With r2SCAN meta-GGA, we obtain for LiC9 (P6/mmm) an energy released on reaction with solid magnesium of 0.00 eV per Mg atom and a mass of Mg taken up in step 1 relative to initial sample mass of 0.0 %.